Simulation summary

formula; symmetry; case; functional; lattice thermal conductivity [W/(m K)]; isotopically pure lattice thermal conductivity [W/(m K)]; lattice thermal conductivity in 100 nm grains [W/(m K)]; lattice thermal diffusivity [mm²/s]; isochoric heat capacity [MJ/(m³ K)]; heat capacity weighted anharmonic linewidth percent of frequency; measured
8H-silicon carbide; P63mc; 300 K; DFT (r2SCAN); 350; 400; 86; 170; 2.14; 0.13; SiC (phase not stated): thermal conductivity 4.9 W/(cm K) (approximate)